DFT results

Within GGA-PBE, Cs4AgF5 (C2/m) is found to have a conventional cell volume (Z = 2) of 593.1 Å³ and a volume per atom of 29.66 Å³.
ZrNiCuAl (F-43m) was studied in LDA, where its conventional cell volume (Z = 4) equals 221.4 Å³ and its volume per atom equals 13.84 Å³.
PdPtTe₄ (P3̄m1, No. 164) was studied in rSCAN, where its conventional cell volume (Z = 1) equals 153.1 Å³.
Au₂AgLi (F222, No. 22) was studied in MACE-MPA-0 (machine-learned potential), where its conventional cell volume (16 atoms) equals 274.2 Å³.
ThBaCl₆ (P6̄, No. 174) was studied in r²SCAN+rVV10, where its conventional cell volume equals 226.6 Å³ and its number of atoms in the cell equals 8.
Within r²SCAN+U, Mn₂Sr₂RaSi₄O₁₄ (C2, No. 5) is found to have a conventional cell volume of 597.1 Å³, a number of atoms in the cell of 46 and a volume per atom of 12.98 Å³.
TaAs (P-6m2) was studied in SCAN, where its conventional cell volume equals 34.02 Å³, its number of formula units Z equals 1 and its volume per atom equals 17.01 Å³.
Co2Pt3 (C2/m) was studied in GGA-PBEsol, where its conventional cell volume (Z = 2) equals 134.3 Å³ and its volume per atom equals 13.43 Å³.
CoGe₂ (Fm3̄m, No. 225) was studied in r²SCAN, where its conventional cell volume equals 175.7 Å³ and its number of formula units Z equals 4.
Os₂CaAs₂ (I4/mmm, No. 139) was studied in r²SCAN+rVV10, where its conventional cell volume (10 atoms) equals 180.4 Å³.
Within PET-OMat-S (machine-learned potential), MoW₃ (R3̄m, No. 166) is found to have a conventional cell volume (hexagonal axes) of 192.9 Å³ and a number of formula units Z of 3.
Within HSE, InGaK₂O₄ (P2/m, No. 10) is found to have a conventional cell volume (8 atoms) of 106.5 Å³.
Pb₃Ge₂Sn (P3m1, No. 156) was studied in GGA-PBEsol, where its conventional cell volume equals 200.9 Å³, its number of formula units Z equals 1 and its volume per atom equals 33.48 Å³.
GaInCuAgTe₄ (I4̄, No. 82) was studied in HSEsol, where its conventional cell volume (16 atoms) equals 472.6 Å³.
Sr3Pd4Ga4 (I-43m) was studied in r²SCAN, where its conventional cell volume equals 485.8 Å³ and its number of formula units Z equals 2.
antiperovskite Sr3NSb (Pm-3m) was studied in r²SCAN, where its conventional cell volume (5 atoms) equals 140.2 Å³.